Calculated properties

trigonal GdSiBO5 [P31] / DFT-r2SCAN / electrons per atom (filled shells, Gd 5d): 1.1 / band centre from the valence band top (filled shells, Gd 5d): -3.14 eV / electrons per atom (filled shells, Gd 4f): 7.1 / band centre from the valence band top (filled shells, Gd 4f): -2.78 eV / electrons per atom (filled shells, Si 3p): 0.9 / band centre from the valence band top (filled shells, Si 3p): -4.41 eV
monoclinic Ag2CuFeF7(20-1) [C2/c], top layer half a plane of F, then F and F / r2SCAN+U / mean surface energy: 0.45 J/m² / empty surface states below conduction bottom: 0.59 eV / mean tensile surface stress averaged over directions: 1.4 N/m
monoclinic AgTeO3 [P21/c] / DFT-r2SCAN / calculated least direct gap slope with log volume: -0.23 eV / hydrostatic bulk modulus: 67.5 GPa
potassium tantalate/lead metastannate (substrate: PbSnO3(001)) / a dielectric-dependent hybrid + SOC (remark: this method failed a lab check: barrier for electrons) / electron barrier from the first layer into the second: -0.088 eV
a-Sn0.14Ge0.17Se0.69 / r2SCAN+rVV10 (remark: a learned potential made the glass) / harmonic heat capacity (100 K): 0.209 J/(g K) / harmonic heat capacity (150 K): 0.248 J/(g K) / harmonic heat capacity (200 K): 0.267 J/(g K) / harmonic heat capacity (250 K): 0.278 J/(g K) / harmonic heat capacity (300 K): 0.284 J/(g K) / harmonic heat capacity (400 K): 0.290 J/(g K)
tetragonal ordered Hf0.5Ti1.5Mn [P4/mmm] / DFT-r2SCAN / absorption of a small sphere in water (400 to 700 nm): 15 μm²/μm³ / absorption of a small sphere in water (700 to 1350 nm): 6.3 μm²/μm³
triclinic Li2HP3O9 [P1] / DFT-r2SCAN / energy above hull: 5 meV/atom / cohesive energy: 5.01 eV/atom / density: 2.71 g/cm³
monoclinic Ag3PdSc3O8 [C2/m] / DFT-r2SCAN / formation energy: -2.03 eV per atom
tetragonal Ti2FeIr2PdAl2 [P-4m2], +2% biaxial strain in the (001) plane / DFT-r2SCAN / lowest optical phonon at the zone centre (negative if imaginary): 111.9 cm⁻¹
triclinic (NO2)2Zr4(NO3)(PO4)2(OH)F10 [P1] / DFT-HSE06 / calculated band gap: 3.99 eV
trigonal Ag2CrO2(10-10) [P-3m1], 5.0 Å film / PBEsol+DMFT / largest lasting moment of a d shell in the paramagnet: 2.856 μB / largest instantaneous moment of a d shell: 3.020 μB
monoclinic Sr5Ga2 [C2/c] / DFT-r2SCAN / shear modulus: 9.6 GPa / Young's modulus: 24.7 GPa / Poisson ratio: 0.29 / density: 3.38 g/cm³ / hydrostatic bulk modulus: 19.4 GPa / universal anisotropy index: 0.48
monoclinic Dy2ScAlO6 [P21/c], gap: G0W0 / derived from HSE06, and from the Bethe-Salpeter equation (on r2SCAN's bands, from G0W0's gap), with any spin-orbit correction / photon energy of the first bright exciton, with its try's spin-orbit shift: 6.63 eV
orthorhombic LaPtAg2 [Cmcm] / DFT-r2SCAN / shear modulus: 23.0 GPa / Young's modulus: 63.8 GPa / Poisson ratio: 0.39 / density: 10.5 g/cm³ / hydrostatic bulk modulus: 89.6 GPa / universal anisotropy index: 2.0
tetragonal Be2SnSiAs4 [I-4], at 600 K / DFT-r2SCAN / cubic forces at classical thermal displacements percent of harmonic: 22 / four phonon percent of heat carrying phonons scattering: 13 / tunnelling percent of conductivity: 1
rhombohedral InGa3AlN5 [R3m] / DFT-r2SCAN / hole mass (harmonic mean over directions): 0.570 m_e
ZrSiTe [P4/nmm], electrons / r2SCAN + SOC (remark: The undoped crystal's own electrons and holes change the coefficient by 10 μV/K or more up to 10²¹ per cm³ at 300 K, up to 10²¹ at 600 K and up to 10²¹ at 900 K, and the second set's often at heavier doping and lower temperature too. Those values hang on the overlap, and on giving electrons and holes the same relaxation time. r2SCAN can close a real gap. HSE06 gives these bands no gap) / Seebeck coefficient at 900 K (doping 1e+18 per cm³): -8 μV/K / Seebeck coefficient at 900 K (doping 1e+19 per cm³): -8 μV/K / Seebeck coefficient at 900 K (doping 1e+20 per cm³): -8 μV/K
orthorhombic LaCeVN4 [Cmcm] / DFT-r2SCAN / permittivity at 633 nm (ε1): 12 / permittivity at 633 nm (ε2): 12
Sc4BiSe2 [Cmcm] / DFT-r2SCAN / wavelength (dip in reflectance): 460 nm / reflectance (dip in reflectance): 29 %
orthorhombic Mn5FeCo6 [Cmmm] / DFT-PBEsol / density of states within about 0.4 eV of the Fermi level: 0.853 states/eV per atom / spin polarisation near the Fermi level: 62.25 % / largest spin moment on one atom: 2.793 μB
rhombohedral ordered Sn0.25Ge0.75Te [R3m] / r2SCAN+rVV10 / nearest neighbours (Ge–Te): 2.83 Å / nearest neighbours (Sn–Te): 2.98 Å
distorted perovskite calcium hafnium sulfide / DFT-r2SCAN / electron mass (along a): 0.46 m_e / electron mass (along c): 0.64 m_e / electron mass (along b): 0.66 m_e
trigonal LaCu3S3 [P-31m] / r2SCAN shifted to the HSE06 gap / refractive index at long wavelengths: 2.84 / electronic permittivity: 8.08 / refractive index at 589 nm: 3.24 / birefringence at long wavelengths: 0.160 / birefringence at 589 nm: 0.284 / onset of direct absorption at 1 per μm: 2.55 eV
trigonal GeSi2 [P3m1], -2.4% uniaxial strain along [0001] / Tersoff (force field) / energy relative to the unstrained cell: 6.312 meV/atom / uniaxial stress, positive in tension: -4.038 GPa